1. Ba8PdAu2N (Cmmm): DFT (r2SCAN) Ba 5p PDOS per atom integrated over occupied states 6.0, centre of gravity of the occupied Ba 5p states with respect to the Fermi energy -14.40 eV, Pd 4d PDOS per atom integrated over occupied states 9.7, centre of gravity of the occupied Pd 4d states with respect to the Fermi energy -3.01 eV, Au 5d PDOS per atom integrated over occupied states 9.8, centre of gravity of the occupied Au 5d states with respect to the Fermi energy -4.82 eV
2. Y3CuSnS7 (P63): DFT (r2SCAN) S 3p PDOS per atom integrated over occupied states 4.7, centroid of the occupied S 3p PDOS (E_VBM = 0) -2.66 eV
3. UNi4In (F-43m): DFT (r2SCAN) U 6d PDOS per atom integrated over occupied states 3.4, centre of gravity of the occupied U 6d states with respect to the Fermi energy -3.38 eV, U 5f PDOS per atom integrated over occupied states 2.9, centre of gravity of the occupied U 5f states with respect to the Fermi energy -0.95 eV, Ni 3d PDOS per atom integrated over occupied states 8.8, centre of gravity of the occupied Ni 3d states with respect to the Fermi energy -2.02 eV
4. Sc5Ni2Ag (I4/mcm): DFT (r2SCAN) Sc 3d PDOS per atom integrated over occupied states 1.9, centre of gravity of the occupied Sc 3d states with respect to the Fermi energy -1.58 eV, Ni 3d PDOS per atom integrated over occupied states 8.9, centre of gravity of the occupied Ni 3d states with respect to the Fermi energy -2.30 eV, Ag 4d PDOS per atom integrated over occupied states 9.7, centre of gravity of the occupied Ag 4d states with respect to the Fermi energy -5.44 eV
5. Ba(AsF3)(AsF6)2 (P212121): DFT (r2SCAN) F 2p PDOS per atom integrated over occupied states 5.6, centroid of the occupied F 2p PDOS (E_VBM = 0) -2.56 eV
6. VTe4At (P-1): r²SCAN+rVV10 At 6p PDOS per atom integrated over occupied states 5.3, centroid of the occupied At 6p PDOS (E_VBM = 0) -1.70 eV
7. Eu11Zn6As12 (C2/m): r²SCAN+rVV10 Eu 5d PDOS per atom integrated over occupied states 1.7, Eu 4f PDOS per atom integrated over occupied states 6.9, centre of gravity of the occupied Eu 4f states with respect to the Fermi energy -0.38 eV, Zn 3d PDOS per atom integrated over occupied states 10, centre of gravity of the occupied Zn 3d states with respect to the Fermi energy -8.08 eV, As 4s PDOS per atom integrated over occupied states 1.5
8. Nb2Rh3Pt (Cmmm): DFT (r2SCAN) Nb 4d PDOS per atom integrated over occupied states 4.0, centre of gravity of the occupied Nb 4d states with respect to the Fermi energy -3.27 eV, Rh 4d PDOS per atom integrated over occupied states 8.2, centre of gravity of the occupied Rh 4d states with respect to the Fermi energy -3.21 eV, Pt 5d PDOS per atom integrated over occupied states 8.8, centre of gravity of the occupied Pt 5d states with respect to the Fermi energy -4.40 eV
9. Ti4Nb3Mo4 (C2/m): DFT (r2SCAN) Ti 3d PDOS per atom integrated over occupied states 2.8, centre of gravity of the occupied Ti 3d states with respect to the Fermi energy -1.40 eV, Nb 4d PDOS per atom integrated over occupied states 4.3, centre of gravity of the occupied Nb 4d states with respect to the Fermi energy -1.95 eV, Mo 4d PDOS per atom integrated over occupied states 5.4, centre of gravity of the occupied Mo 4d states with respect to the Fermi energy -1.93 eV
10. Y12Fe6Sn (Im-3): DFT (r2SCAN) Y 4d PDOS per atom integrated over occupied states 2.1, centre of gravity of the occupied Y 4d states with respect to the Fermi energy -1.48 eV, Fe 3d PDOS per atom integrated over occupied states 6.8, centre of gravity of the occupied Fe 3d states with respect to the Fermi energy -2.23 eV, Sn 5s PDOS per atom integrated over occupied states 1.4, centre of gravity of the occupied Sn 5s states with respect to the Fermi energy -7.59 eV
11. CaCdUF8 (I-4m2): r²SCAN+U F 2p PDOS per atom integrated over occupied states 5.6, centroid of the occupied F 2p PDOS (E_VBM = 0) -4.46 eV
12. K3Rh2Cl9 (P63/mmc): r²SCAN+rVV10 K 3p PDOS per atom integrated over occupied states 6.0, centroid of the occupied K 3p PDOS (E_VBM = 0) -12.40 eV, Rh 4d PDOS per atom integrated over occupied states 7.6, centroid of the occupied Rh 4d PDOS (E_VBM = 0) -2.19 eV, Cl 3p PDOS per atom integrated over occupied states 5.4, centroid of the occupied Cl 3p PDOS (E_VBM = 0) -2.70 eV
13. SnSb (tin antimonide) (I4mm): r²SCAN+rVV10 Sb 5p PDOS per atom integrated over occupied states 3.3, centre of gravity of the occupied Sb 5p states with respect to the Fermi energy -2.94 eV
14. SrCuAl2Si (I4mm): DFT (r2SCAN) Cu 3d PDOS per atom integrated over occupied states 9.7, centre of gravity of the occupied Cu 3d states with respect to the Fermi energy -3.70 eV, Al 3p PDOS per atom integrated over occupied states 2.4, centre of gravity of the occupied Al 3p states with respect to the Fermi energy -3.49 eV, Si 3p PDOS per atom integrated over occupied states 3.3, centre of gravity of the occupied Si 3p states with respect to the Fermi energy -3.03 eV
15. MgInGaF6 (P312): DFT (r2SCAN) In 5s PDOS per atom integrated over occupied states 1.9, centroid of the occupied In 5s PDOS (E_VBM = 0) -0.84 eV, In 5p PDOS per atom integrated over occupied states 0.3, centroid of the occupied In 5p PDOS (E_VBM = 0) -4.39 eV, Ga 4s PDOS per atom integrated over occupied states 0.4, centroid of the occupied Ga 4s PDOS (E_VBM = 0) -7.49 eV
16. Ba2Cm(BO3)2Cl (P21/m): DFT (r2SCAN) Ba 5p PDOS per atom integrated over occupied states 5.9, centroid of the occupied Ba 5p PDOS (E_VBM = 0) -11.72 eV, Cm 6d electron count per atom (filled states) 1.2, center of gravity of occupied Cm 6d states relative to the valence band edge E_v -4.04 eV, Cm 5f electron count per atom (filled states) 7.1, center of gravity of occupied Cm 5f states relative to the valence band edge E_v -0.85 eV
17. CdMo6S8 (R-3): DFT (r2SCAN) Cd 4d PDOS per atom integrated over occupied states 10, centre of gravity of the occupied Cd 4d states with respect to the Fermi energy -9.26 eV, Mo 4d PDOS per atom integrated over occupied states 5.2, centre of gravity of the occupied Mo 4d states with respect to the Fermi energy -2.74 eV, S 3p PDOS per atom integrated over occupied states 4.5, centre of gravity of the occupied S 3p states with respect to the Fermi energy -3.96 eV
18. La2ZnSi (Imm2): DFT (r2SCAN) La 5d PDOS per atom integrated over occupied states 2.5, centre of gravity of the occupied La 5d states with respect to the Fermi energy -1.69 eV, La 4f PDOS per atom integrated over occupied states 0.2, centre of gravity of the occupied La 4f states with respect to the Fermi energy -1.20 eV, Zn 3d PDOS per atom integrated over occupied states 9.9, centre of gravity of the occupied Zn 3d states with respect to the Fermi energy -7.14 eV
19. LiCd3PS6 (Cc): DFT (r2SCAN) Cd 4d PDOS per atom integrated over occupied states 10, centroid of the occupied Cd 4d PDOS (E_VBM = 0) -7.38 eV, P 3p PDOS per atom integrated over occupied states 2.8, S 3p PDOS per atom integrated over occupied states 4.9, centroid of the occupied S 3p PDOS (E_VBM = 0) -1.91 eV
20. ordered Hf0.75Ti0.25In (Pmna): DFT (r2SCAN) Hf 5d PDOS per atom integrated over occupied states 3.1, centre of gravity of the occupied Hf 5d states with respect to the Fermi energy -1.70 eV, Ti 3d PDOS per atom integrated over occupied states 2.8, centre of gravity of the occupied Ti 3d states with respect to the Fermi energy -1.17 eV, In 5s PDOS per atom integrated over occupied states 1.0, centre of gravity of the occupied In 5s states with respect to the Fermi energy -6.06 eV
21. La5O4(SeO3)2Br3 (C2/m): DFT (r2SCAN) Br 4p PDOS per atom integrated over occupied states 5.5, centroid of the occupied Br 4p PDOS (E_VBM = 0) -0.84 eV, O 2p PDOS per atom integrated over occupied states 4.8, centroid of the occupied O 2p PDOS (E_VBM = 0) -2.19 eV
22. Ag6Au (R-3m): DFT (r2SCAN) Ag 4d PDOS per atom integrated over occupied states 9.9, centre of gravity of the occupied Ag 4d states with respect to the Fermi energy -4.72 eV, Au 5d PDOS per atom integrated over occupied states 9.8, centre of gravity of the occupied Au 5d states with respect to the Fermi energy -4.31 eV
23. Ca2InBiN (P4/mmm): DFT (r2SCAN) Bi 6p PDOS per atom integrated over occupied states 4.3, centre of gravity of the occupied Bi 6p states with respect to the Fermi energy -2.50 eV, N 2p PDOS per atom integrated over occupied states 4.5, centre of gravity of the occupied N 2p states with respect to the Fermi energy -2.93 eV
24. Ba6Y3Cu9O20 (P-1): DFT (r2SCAN) Ba 5p PDOS per atom integrated over occupied states 5.9, centre of gravity of the occupied Ba 5p states with respect to the Fermi energy -11.37 eV, Y 4d PDOS per atom integrated over occupied states 1.2, centre of gravity of the occupied Y 4d states with respect to the Fermi energy -3.71 eV, Cu 3d PDOS per atom integrated over occupied states 9.2, centre of gravity of the occupied Cu 3d states with respect to the Fermi energy -2.70 eV
25. La6Ge2AsTe3 (C2/m): r²SCAN+rVV10 La 5d PDOS per atom integrated over occupied states 2.0, La 4f PDOS per atom integrated over occupied states 0.2, centre of gravity of the occupied La 4f states with respect to the Fermi energy -1.86 eV, Ge 4s PDOS per atom integrated over occupied states 1.4, centre of gravity of the occupied Ge 4s states with respect to the Fermi energy -7.53 eV, Ge 4p PDOS per atom integrated over occupied states 3.1
26. ordered W0.5Mo0.5SeS (P3m1): r²SCAN+rVV10 W 5d PDOS per atom integrated over occupied states 4.9, centroid of the occupied W 5d PDOS (E_VBM = 0) -3.52 eV, Mo 4d PDOS per atom integrated over occupied states 5.2, centroid of the occupied Mo 4d PDOS (E_VBM = 0) -3.40 eV, Se 4p PDOS per atom integrated over occupied states 4.2, centroid of the occupied Se 4p PDOS (E_VBM = 0) -3.52 eV
27. Co5Ga3 (Cmmm): DFT (r2SCAN) Co 3d PDOS per atom integrated over occupied states 7.9, centre of gravity of the occupied Co 3d states with respect to the Fermi energy -2.25 eV, Ga 4s PDOS per atom integrated over occupied states 1.1, centre of gravity of the occupied Ga 4s states with respect to the Fermi energy -7.68 eV, Ga 4p PDOS per atom integrated over occupied states 2.5, centre of gravity of the occupied Ga 4p states with respect to the Fermi energy -4.40 eV
28. RbFeIrO6 (C2): r²SCAN+U O 2p PDOS per atom integrated over occupied states 4.8, centroid of the occupied O 2p PDOS (E_VBM = 0) -3.12 eV
29. SrSiO3 (Pm-3m): DFT (r2SCAN) Si 3p PDOS per atom integrated over occupied states 0.9, centroid of the occupied Si 3p PDOS (E_VBM = 0) -6.07 eV, O 2p PDOS per atom integrated over occupied states 5.2, centroid of the occupied O 2p PDOS (E_VBM = 0) -2.91 eV
30. C12H13NO4S (P-1): r²SCAN+rVV10 C 2p PDOS per atom integrated over occupied states 2.8, centroid of the occupied C 2p PDOS (E_VBM = 0) -4.91 eV, H 1s PDOS per atom integrated over occupied states 0.7, centroid of the occupied H 1s PDOS (E_VBM = 0) -5.59 eV, O 2p PDOS per atom integrated over occupied states 4.6, centroid of the occupied O 2p PDOS (E_VBM = 0) -3.85 eV
31. Na3EuBr6 (R3): r²SCAN+rVV10 Eu 5d PDOS per atom integrated over occupied states 1.7, Eu 4f PDOS per atom integrated over occupied states 6.3, centroid of the occupied Eu 4f PDOS (E_VBM = 0) -1.10 eV, Br 4p PDOS per atom integrated over occupied states 5.5, centroid of the occupied Br 4p PDOS (E_VBM = 0) -1.14 eV
32. CsCuAlF6 (Pnma): r²SCAN+U Cs 5p PDOS per atom integrated over occupied states 5.9, centroid of the occupied Cs 5p PDOS (E_VBM = 0) -5.38 eV, Cu 3d PDOS per atom integrated over occupied states 9.1, centroid of the occupied Cu 3d PDOS (E_VBM = 0) -2.79 eV, Al 3p PDOS per atom integrated over occupied states 0.5, centroid of the occupied Al 3p PDOS (E_VBM = 0) -4.61 eV